First-principles data

IrW3 in Pm-3n by MACE-MPA-0 (machine-learned potential) → shear modulus (VRH average) 115.8 GPa, Young's modulus E in the Hill approximation 316.9 GPa, elastic stiffness constant C11 610.0 GPa, elastic stiffness constant C12 297.4 GPa, elastic stiffness constant C44 94.56 GPa, Hill-averaged Poisson ratio 0.368